Calculated properties

Compound, Symmetry, Case, Method, Work function φ [eV]
(101) BaMnSb2 surface, I4/mmm, "top layer Sb, then Mn", r2SCAN+rVV10, 3.37